With r2SCAN, we obtain for Li<sub>5</sub>KO<sub>3</sub> (#129) a crystallographic density D<sub>x</sub> of 2.30 g/cm3, a ΔE vs. competing phases of 23 meV/atom and an E<sub>coh</sub> per atom of 3.74 eV per atom.

Calculations on CuNi2O3 (C2/c) with r²SCAN+U yield a crystallographic density D<sub>x</sub> of 6.78 g/cm3 and a ΔE vs. competing phases of 42 meV/atom.

With r²SCAN+U, we obtain for Li2CuCo2O6 (C2/m) a crystallographic density D<sub>x</sub> of 4.94 g/cm3 and a ΔE vs. competing phases of 58 meV/atom.

Calculations on AgScSe2 (R-3m) with r²SCAN+D4 yield a crystallographic density D<sub>x</sub> of 5.94 g/cm3 and a ΔE vs. competing phases of 38 meV/atom. Measurements on AgScSe2 (orthorhombic, AgErSe2 type, P212121) find a density of 5.33 g/cm³ (X-ray density).

Calculations on MgBe2F6 (I-42m) with PBE yield a crystallographic density D<sub>x</sub> of 1.31 g/cm3 and an E<sub>coh</sub> per atom of 5.07 eV per atom.

Calculations on AlFe (#123) with r2SCAN yield a crystallographic density D<sub>x</sub> of 5.45 g/cm3, an E<sub>coh</sub> per atom of 4.33 eV per atom and a N(E<sub>F</sub>) of 0.50 per eV per atom. Measurements on AlFe (Pm-3m) find a density of 5.56 g/cm³.

With r²SCAN+D4, we obtain for Ta<sub>2</sub>Te (#123) a crystallographic density D<sub>x</sub> of 12.40 g/cm3 and a N(E<sub>F</sub>) of 0.51 per eV per atom.

Calculations on Nb<sub>3</sub>Zr (#129) with PBEsol yield a crystallographic density D<sub>x</sub> of 8.24 g/cm3 and a N(E<sub>F</sub>) of 1.62 per eV per atom.

With r²SCAN+rVV10, we obtain for SnSb<sub>2</sub>Te<sub>4</sub> (#166) a crystallographic density D<sub>x</sub> of 6.37 g/cm3, a ΔE vs. competing phases of 0 meV/atom and an E<sub>coh</sub> per atom of 2.90 eV per atom. Measurements on it find a density of 6.493 g/cm³ (trigonal, calculated from lattice parameters).

Calculations on β-VLi<sub>3</sub>O<sub>4</sub> with r2SCAN yield a crystallographic density D<sub>x</sub> of 2.69 g/cm3, a ΔE vs. competing phases of -154 meV/atom and an E<sub>coh</sub> per atom of 5.15 eV per atom.

With r2SCAN, we obtain for OsMn (#141) a crystallographic density D<sub>x</sub> of 15.18 g/cm3, a ΔE vs. competing phases of 71 meV/atom, an E<sub>coh</sub> per atom of 5.71 eV per atom and a N(E<sub>F</sub>) of 0.78 per eV per atom.

With r2SCAN, we obtain for BeIr<sub>3</sub>Pa (#221) a crystallographic density D<sub>x</sub> of 17.55 g/cm3, an E<sub>coh</sub> per atom of 6.90 eV per atom and a N(E<sub>F</sub>) of 0.27 per eV per atom.